Simulation summary

Calculations on rhombohedral Ni3Ge4 [R-3m] with GGA-PBEsol yield a volume of the conventional unit cell (hexagonal axes) of 298.6 Å³ and a number of atoms in the cell of 21. Calculations on trigonal Bi2RaO6 [P-31m] with r2SCAN+D3(BJ) yield a volume of the conventional unit cell of 161.4 Å³ and a number of atoms in the cell of 9. With MS2, we obtain for orthorhombic MoNbTi2Si4 [Pmm2] a volume of the conventional unit cell (Z = 1) of 119.1 Å³ and a volume per atom of 14.89 Å³. With r2SCAN+rVV10, we obtain for Nb3Si5As [C2] a volume of the conventional unit cell of 265.3 Å³ and a number of formula units Z of 2. With r2SCAN+rVV10, we obtain for rhombohedral Sc2GeTe [R3m] a volume of the conventional unit cell (hexagonal axes) of 280.3 Å³ and a number of formula units Z of 3. Calculations on rhombohedral MoRbF6 [R-3] with HSE03 yield a volume of the conventional unit cell (hexagonal axes, Z = 3) of 425.9 Å³. With GGA-PBEsol, we obtain for orthorhombic Pt2CoHf3Ge3 [Amm2] a volume of the conventional unit cell of 287.7 Å³, a number of atoms in the cell of 18 and a volume per atom of 15.98 Å³. With GGA-PBEsol, we obtain for Pb2SnTiO6 [R3m] a volume of the conventional unit cell (hexagonal axes, 30 atoms) of 388.7 Å³. Calculations on Ni3Al4 [C2/m] with GGA-PBE yield a volume of the conventional unit cell (14 atoms) of 202.8 Å³. Calculations on rhombohedral UTl6O12 [R-3] with r²SCAN yield a volume of the conventional unit cell (hexagonal axes) of 811.1 Å³, a number of formula units Z of 3 and a volume per atom of 14.23 Å³. Calculations on tetragonal AlNiPt2Co2 [P4mm] with GGA-PBEsol yield a volume of the conventional unit cell of 74.24 Å³ and a number of atoms in the cell of 6. With DFT-LDA, we obtain for hexagonal GaNbZrC [P63mc] a volume of the conventional unit cell of 118.9 Å³, a number of formula units Z of 2 and a volume per atom of 14.86 Å³. With r²SCAN, we obtain for BaFeAgP [P4/nmm] a volume of the conventional unit cell of 181.0 Å³ and a number of formula units Z of 2. With r²SCAN, we obtain for monoclinic GaCu2Ca2 [C2/c] a volume of the conventional unit cell (20 atoms) of 409.4 Å³ and a volume per atom of 20.47 Å³. With r2SCAN+rVV10, we obtain for tetragonal Bi2Sn3Pt4Zr5K2Te2 [I-4m2] a volume of the conventional unit cell (Z = 2) of 926.3 Å³ and a volume per atom of 25.73 Å³. Calculations on cubic trimagnesium diantimonide (Mg3Sb2) [Pn-3m] with SevenNet-l3i5 (machine-learned potential) yield a volume of the conventional unit cell (Z = 2) of 299.3 Å³. Calculations on monoclinic PbGe5 [P21/m] with GGA-PBEsol yield a volume of the conventional unit cell of 307.1 Å³ and a number of formula units Z of 2. Calculations on orthorhombic Al6Rh2NiCo2Ru [Pmm2] with GGA-PBEsol yield a volume of the conventional unit cell of 148.1 Å³ and a number of atoms in the cell of 12. With r²SCAN, we obtain for ScSnH [P-6m2] a volume of the conventional unit cell of 48.84 Å³ and a number of formula units Z of 1. With GGA-PBE, we obtain for orthorhombic VLiRb2S4 [Fddd] a volume of the conventional unit cell (64 atoms) of 1875 Å³ and a volume per atom of 29.30 Å³. Calculations on Al3InS6 [R3] with MACE-MPA-0 (machine-learned potential) yield a volume of the conventional unit cell (hexagonal axes, 30 atoms) of 562.2 Å³. Calculations on Al3As2Sb [Cm] with r²SCAN yield a volume of the conventional unit cell of 600.0 Å³, a number of formula units Z of 4 and a volume per atom of 25.00 Å³. With r²SCAN, we obtain for orthorhombic MoHfB [Cmcm] a volume of the conventional unit cell (12 atoms) of 164.4 Å³. With r²SCAN, we obtain for SrCaCd2 [Fm-3m] a volume of the conventional unit cell of 487.0 Å³, a number of atoms in the cell of 16 and a volume per atom of 30.44 Å³.